{"formula": "BaHgGeTe4", "sg": "Ama2", "xc": "r²SCAN", "total spin moment [μB per formula unit]": 0.00}
{"formula": "CeCo2Ni", "sg": "R-3m", "xc": "r²SCAN", "total magnetic moment per formula unit [μB]": 0.00}
{"formula": "GeSeS3", "sg": "I-42m", "xc": "r2SCAN+rVV10", "net magnetic moment per formula unit [μB]": 0.00}
{"formula": "Mn2FeNi9", "sg": "P-3m1", "xc": "PBEsol", "total magnetic moment per formula unit [μB]": 14.45}
{"formula": "CdO", "sg": "Pm-3m", "xc": "r²SCAN", "net moment per formula unit [μB]": 0.00}
{"formula": "SrMnNiAs2", "sg": "P4/nmm", "xc": "r²SCAN", "total magnetic moment per formula unit [μB]": 0.00}
{"formula": "W3MnSe8", "sg": "R-3m", "xc": "HSE06", "remark": "another spin order may be lower", "total magnetic moment [μB per formula unit]": 1.14}
{"formula": "K3OI", "sg": "P63/mmc", "xc": "PBE", "net magnetic moment [μB/formula unit]": 0.00}
{"formula": "BaGd2MnO5", "sg": "P4/mbm", "xc": "PBE+U", "total magnetic moment [μB/formula unit]": 0.00}
{"formula": "Cr3TeBr4Cl3", "sg": "P3m1", "xc": "r2SCAN+rVV10", "total spin moment [μB per formula unit]": 0.00}
{"formula": "FeCu2Pt2Pd4", "sg": "Imm2", "xc": "mBEEF", "remark": "another spin order may be lower", "magnetic moment [μB/formula unit]": 4.58}
{"formula": "CuZnP4O12", "sg": "C2/c", "xc": "r2SCAN+U", "magnetic moment [μB/formula unit]": 0.00}
{"formula": "Pb3CdSe4", "sg": "R-3m", "xc": "r2SCAN+rVV10", "magnetic moment [μB/formula unit]": 0.00}
{"formula": "CrRh2Te4", "sg": "C2/m", "xc": "PBEsol", "remark": "other calculations of this phase find no net moment", "total magnetic moment [μB/formula unit]": 3.12}
{"formula": "Li3La2NpS6", "sg": "C2/m", "xc": "r²SCAN", "magnetic moment per formula unit [μB]": 0.00}
{"formula": "LaAgO2", "sg": "R-3m", "xc": "r2SCANh", "net magnetic moment per formula unit [μB]": 0.00}
{"formula": "Mg3Rh5", "sg": "Im-3m", "xc": "r²SCAN", "remark": "the magnetic order is undecided", "magnetic moment per formula unit [μB]": 0.00}
{"formula": "Sr2LaFe3O9", "sg": "P-3c1", "xc": "r2SCAN+U", "net moment [μB/formula unit]": 0.00}
{"formula": "Tl4PbCdV6O24", "sg": "C2/m", "xc": "r2SCAN+U", "magnetic moment [μB/formula unit]": 0.00}
{"formula": "mullite-type PrMn2O5", "xc": "r2SCAN+U", "remark": "4f moments left out", "total magnetic moment per formula unit [μB]": 0.00}
{"formula": "RbNa2Nb3O9", "sg": "Amm2", "xc": "r2SCAN+rVV10", "net magnetic moment [μB per formula unit]": 0.00}
{"formula": "Rb2TaMnF6", "sg": "Fm-3m", "xc": "SCAN+rVV10", "remark": "doubtful: a reported test of magnetic order or of stability may not show what is said of it; another spin order may be lower", "total spin moment [μB/formula unit]": 2.00}
{"formula": "SrSO4", "sg": "I41/a", "xc": "r²SCAN", "magnetic moment [μB/formula unit]": 0.00}
{"formula": "PbSn2", "sg": "C2/m", "xc": "r²SCAN", "magnetic moment [μB per formula unit]": 0.00}